First-principles data

Calculations on Ge0.36S0.64 glass with r²SCAN (remark: a learned potential made the glass) yield a static dielectric constant of 7.244.

Calculations on amorphous Hf51Ti49 oxide with r²SCAN (remark: a learned potential made the glass) yield a static dielectric constant of 26.342.

Calculations on Ge0.33Te0.5Se0.17 glass with r²SCAN (remark: a learned potential made the glass) yield a static dielectric constant of 19.8.

With r²SCAN, we obtain for In0.54Zn0.46O1.27 glass (remark: a learned potential made the glass) a static dielectric constant of 14.620.

Calculations on aluminum hafnium oxynitride glass (Hf/(Al+Hf) = 0.44, N/(N+O) = 0.26) with r²SCAN (remark: a learned potential made the glass) yield a static dielectric constant of 14.701.

Calculations on Ga0.11Ge0.4Se0.49 glass with r²SCAN (remark: a learned potential made the glass) yield a static dielectric constant of 19.289.

Calculations on Si0.28Te0.65Se0.07 glass with r²SCAN (remark: a learned potential made the glass) yield a static dielectric constant of 11.268.

Calculations on Si0.67Y0.33O1.835 glass with r²SCAN (remark: a learned potential made the glass) yield a static dielectric constant of 8.019.

With r²SCAN, we obtain for Ga0.09Ge0.31Te0.27Se0.33 glass (remark: a learned potential made the glass) a static dielectric constant of 19.077.

With r²SCAN, we obtain for amorphous Al86Nb9W5 oxide (remark: a learned potential made the glass) a static dielectric constant of 10.143.

Calculations on Ta0.6Zr0.32Si0.08O2.3 glass with r²SCAN (remark: a learned potential made the glass) yield a static dielectric constant of 17.533.

Calculations on Ge0.22Te0.25Se0.53 glass with r²SCAN (remark: a learned potential made the glass) yield a static dielectric constant of 11.133.

Calculations on amorphous Al58Y30Hf12 oxynitride with 24% N with r²SCAN (remark: a learned potential made the glass) yield a static dielectric constant of 13.664.

Calculations on zirconium lanthanum oxynitride glass (La/(Zr+La) = 0.32, N/(N+O) = 0.29) with r²SCAN (remark: a learned potential made the glass) yield a static dielectric constant of 26.581.

With r²SCAN, we obtain for Hf0.73Ti0.27O2 glass (remark: a learned potential made the glass) a static dielectric constant of 21.197.

With r²SCAN, we obtain for Si0.8Na0.15Zn0.05O1.72 glass (remark: a learned potential made the glass) a static dielectric constant of 5.031.

Calculations on Si0.64La0.36O1.82 glass with r²SCAN (remark: a learned potential made the glass) yield a static dielectric constant of 10.159.

Calculations on amorphous Al65B35 oxide with r²SCAN (remark: a learned potential made the glass) yield a static dielectric constant of 6.785.

Calculations on amorphous Hf57Y30Al13 oxide with r²SCAN (remark: a learned potential made the glass) yield a static dielectric constant of 17.898.

Calculations on Zr0.52Y0.48O1.76 glass with r²SCAN (remark: a learned potential made the glass) yield a static dielectric constant of 20.060.

Calculations on amorphous Zn46Sn23In17W14 oxide with r²SCAN (remark: a learned potential made the glass) yield a static dielectric constant of 15.2.

Calculations on amorphous Si14Ge5Se81 with r²SCAN (remark: a learned potential made the glass) yield a static dielectric constant of 6.81.

With r²SCAN, we obtain for In0.83Zn0.17Ox glass (remark: a learned potential made the glass) a static dielectric constant of 15.235.

With r²SCAN, we obtain for Ti0.91Ge0.09O2 glass (remark: a learned potential made the glass) a static dielectric constant of 27.923.

Calculations on amorphous Sb29Ge11Se35Te25 with r²SCAN (remark: a learned potential made the glass) yield a static dielectric constant of 35.9.

With r²SCAN, we obtain for Si0.55Ge0.19Nb0.15Ga0.11O2.02 glass (remark: a learned potential made the glass) a static dielectric constant of 5.606.

With r²SCAN, we obtain for Zn0.55Sn0.33W0.12O1.57 glass (remark: a learned potential made the glass) a static dielectric constant of 15.264.